First-principles data

r2SCAN predicts that Ag2 Mn1 S4 Sn1 (space group I-42m) has a volume of 23.6 Å³/atom. r2SCAN predicts that In3 Lu5 (space group P6₃/mcm) has a mean Bader basin volume (Lu) of 20.2 Å³ and a mean Bader basin volume (In) of 37.9 Å³. r2SCAN predicts that Mg1 O5 Ti2 (space group P2₁) has a bulk modulus of 174 GPa. As measured, Mg1 O5 Ti2 (karrooite, pseudobrookite type, Cmcm) has a bulk modulus of 165 GPa (ordered cations, isothermal, K' fixed at 4, high-pressure X-ray diffraction). r2SCAN+rVV10 gives ZrNbSe4 (space group P2/m) a mean interband ε2 from 800 to 2500 nm of 9.1.